First-principles data

Task: estimate the hybrid DFT (HSE06) result for ordered Ga0.5Al0.5As (space group P2/m, #10).
Answer: calculated band gap 0.69 eV

Task: estimate the r2SCAN+rVV10 result for RuTe2 (space group C2/m).
Answer: exfoliation energy 25.8 meV/Å², exfoliation energy 100 meV/atom and layer ionisation energy 4.96 eV

Task: estimate the r2SCAN with the coupling to phonons result for Ca3LaIn4 (space group R-3m, #166).
Answer: Sommerfeld coefficient γ in r2SCAN, with any correction for spin-orbit coupling 14.92 mJ/(mol K²)

Q: What does DFT (r2SCAN) give for orthorhombic BaCu2S2?
A: The elastic constant (C44) is 37.0 GPa, the elastic constant (C55) is 29.4 GPa and the elastic constant (C66) is 45.9 GPa.

Task: estimate the DFT (r2SCAN) result for the (101) surface of Ho3Te2 (space group Pnma).
Answer: surface energy 0.86 J/m²

Q: What does r2SCAN with spin–orbit coupling give for holes in Pb3SnTe4 (space group P4/mmm) (remark: The undoped crystal's own electrons and holes change the coefficient by 10 μV/K or more up to 10¹⁹ per cm³ at 300 K, up to 10¹⁹ at 600 K and up to 10²⁰ at 900 K, and the second set's often at heavier doping and lower temperature too. Those values, of which some even have their sign reversed, hang on the gap, and on giving electrons and holes the same relaxation time. r2SCAN usually makes a gap too narrow. HSE06 gives these bands a gap of 0.06 eV)?
A: The highest power factor over relaxation time (with a coefficient of at least 100 microvolt per K, 300 K) is 5.2 ×10¹⁰ W/(m K² s).

Q: What does hybrid DFT (HSE06) give for Ti2VO2(PO4)2 (space group P21/c)?
A: The electronic permittivity is 4.16, the refractive index is 2.04, the birefringence is 0.196, the reflectance below the gap is 0.117 and the electronic polarisability is 21.5 Å³ per formula unit.

Q: What does DFT (r2SCAN) give for AuAlSeS (space group P-1)?
A: The volume is 20.5 Å³ per atom.

Task: estimate the DFT (r2SCAN) result for Mn6Fe2Co (space group P21/m, #11).
Answer: magnetic moment 0.00 μB per atom

Q: What does r2SCAN+rVV10 give for ordered MoTe1.5Se0.5 (space group P-6m2, #187)?
A: The electron mass (in the ab plane) is 0.45 m_e.

Q: What does hybrid DFT (HSE06) give for MgFeRh4Zn2 (space group P4/mmm, #123)?
A: The calculated band gap is 0.00 eV.

Q: What does r2SCAN shifted to the HSE06 gap with spin–orbit coupling give for PbAl2(SeO3)4 (space group P1, #1)?
A: The onset of direct absorption at 1 per μm is 4.91 eV, the calculated onset above band gap is 0.05 eV, the onset of direct absorption at 10 per μm is 5.09 eV, the direct absorption at 589 nm is 0.00 per μm and the efficiency of an ideal solar cell 0.5 μm thick by direct absorption is 0.0 %.

Q: What does MACE-MPA-0 (machine-learned potential) give for Cr2MoFe6Si3 (space group Immm, #71)?
A: The shear modulus (Hill average) is 87.64 GPa, the Young's modulus (Hill average) is 233.4 GPa, the highest zone-centre vibration of the computed cell is 347.8 cm⁻¹, the Poisson's ratio (Hill average) is 0.332, the longitudinal speed of sound in a polycrystal is 6.735 km/s and the transverse speed of sound in a polycrystal is 3.378 km/s.

Task: estimate the r2SCAN+U result for K2Mn3V2O8(CO3) (space group P63/m, #176).
Answer: electrons per atom (filled shells, K 3p) 6.0, band centre from the valence band top (filled shells, K 3p) -12.53 eV, electrons per atom (filled shells, Mn 3d) 5.1, band centre from the valence band top (filled shells, Mn 3d) -2.49 eV, electrons per atom (filled shells, V 3d) 2.9 and band centre from the valence band top (filled shells, V 3d) -4.41 eV

Task: estimate the DFT (r2SCAN) result for SrRuPF (space group P4/nmm).
Answer: shear modulus 49.8 GPa, Young's modulus 127 GPa, Poisson ratio 0.27, density 5.67 g/cm³, hydrostatic bulk modulus 89.9 GPa and universal anisotropy index 0.64

Task: estimate the r2SCAN+rVV10 result for Ba2HCl3 (space group Ibam, #72).
Answer: quadrupole coupling size (H) 0.0027 MHz and highest NQR line (H) 0.0027 MHz